Computed values

Formula & Space group & System & Theory & ΔH$_{sol}$(P) [eV] & E$_{sol}$(P) at the solubility limit [eV] & ΔV per P atom [Å^3] & Change in heat of solution ΔH$_{sol}$ on going from the elemental reference to saturation [eV] \\
\hline
LaRuSi3 & I4mm & dilute P solute & r²SCAN & -0.87 & 0.94 & 0.0 & 1.82 \\